* C24H26Co [P-1]: r2SCAN+rVV10 shifted to the HSE06 gap RI at 589 nm (vibration direction 52° from b) 1.75, refractive index n for 589 nm light polarised at 38° to the c axis 1.86, RI at 589 nm (vibration direction 49° from b) 2.07
* FeP2O7 [P2_1]: r2SCAN+U shifted to the HSE06 gap refractive index along the b axis at 589 nm 0.86, refractive index n for 589 nm light polarised at 38° to the c axis 1.10, refractive index n at 23° from [100] (λ = 589 nm) 2.02
* C8H8I2 [P21/c]: r2SCAN+rVV10 shifted to the HSE06 gap refractive index n for 589 nm light polarised at 38° to the c axis 1.88, refractive index along the b axis at 589 nm 1.89, refractive index n at 27° from [100] (λ = 589 nm) 2.45
* TmCrO4 [I4_122]: r2SCAN+U shifted to the HSE06 gap index of refraction at 589 nm for light polarized perpendicular to the c-axis 2.52, index of refraction along c at a wavelength of 589 nm 2.64
* C8H15ClN2O [P-1]: r2SCAN+rVV10 shifted to the HSE06 gap refractive index n at 21° from [100] (λ = 589 nm) 1.57, RI at 589 nm (vibration direction 30° from b) 1.70, refractive index n for 589 nm light polarised at 17° to the c axis 1.72
* Sr2GeS4 [Ama2]: r2SCAN+rVV10 shifted to the HSE06 gap refractive index at 589 nm for light polarized along a 2.26, refractive index along the b axis at 589 nm 2.23, index of refraction along c at a wavelength of 589 nm 2.29
* Ca2SiO4 [P2_1/m]: r2SCAN shifted to the HSE06 gap refractive index along the b axis at 589 nm 1.70, refractive index n at 43° from [100] (λ = 589 nm) 1.72, refractive index n for 589 nm light polarised at 24° to the c axis 1.74; vs experiment: Ca2SiO4 (α, P63/mmc): refractive index = 1.702 (at 589 nm, in the basal plane)
* Fr2LiAs [Cmcm]: r2SCAN+rVV10 shifted to the HSE06 gap refractive index at 589 nm for light polarized along a 3.30, refractive index along the b axis at 589 nm 3.52, index of refraction along c at a wavelength of 589 nm 3.63
* Ca3Zr3WN8 [R-3m]: r2SCAN shifted to the HSE06 gap index of refraction at 589 nm for light polarized perpendicular to the c-axis 3.49, index of refraction along c at a wavelength of 589 nm 2.96
* RbNiRuCl6 [P312]: r2SCAN+U+rVV10 shifted to the HSE06 gap index of refraction at 589 nm for light polarized perpendicular to the c-axis 1.98, index of refraction along c at a wavelength of 589 nm 1.85
* V4O5F7 [P1]: r2SCAN+U shifted to the HSE06 gap refractive index n for 589 nm light polarised at 38° to the c axis 1.91, refractive index n for 589 nm light polarised at 56° to the c axis 2.17, refractive index n at 17° from [100] (λ = 589 nm) 2.23
* LiBaHoTe3 [Cmcm]: r2SCAN+rVV10 shifted to the HSE06 gap refractive index at 589 nm for light polarized along a 3.17, refractive index along the b axis at 589 nm 2.88, index of refraction along c at a wavelength of 589 nm 2.92